Simulation summary

Calculations on a substitutional nitrogen impurity at the sulfur site (N_S) in orthorhombic Ga2CaS4 in Fddd (Wyckoff position 32h (0.0, 0.34, 0.5)) with r²SCAN with HSE06 band edges yield a ZPL (e⁻ capture at q = 0) of 3.04 eV, a relaxation energy for electron capture in charge state 0 of 1.02 eV, an avg. phonon energy (e⁻ capture at q = 0) of 26 meV, a HR factor S, lower limit (e⁻ capture, charge state 0) of 39.5, a classical energy barrier to non-radiative electron capture by the defect in charge state 0 of 0.99 eV and a luminescence peak if a centre of charge 0 captures an electron radiatively of 2.01 eV.
Calculations on monoclinic SnAg2BaF8 in P2/m with r2SCAN yield a 4d orbital population per Ag atom (occupied states) of 9.9, a barycentre of the filled part of the Ag 4d band referenced to the valence band edge Ev of -1.02 eV, a 5p orbital population per Ba atom (occupied states) of 5.9, a barycentre of the filled part of the Ba 5p band referenced to the valence band edge Ev of -10.90 eV, a 5s orbital population per Sn atom (occupied states) of 0.5 and a barycentre of the filled part of the Sn 5s band referenced to the valence band edge Ev of -8.23 eV.
With r2SCAN, we obtain for Cr3AlC2 in P63/mmc a ρλ product along the least favorable axis of 33.6 ×10⁻¹⁶ Ω m² and a transport spin polarization Pt of 36 %.
Calculations on rhombohedral SnInRh3 in R-3m with r2SCAN yield an atomic volume of 17.8 Å^3/atom.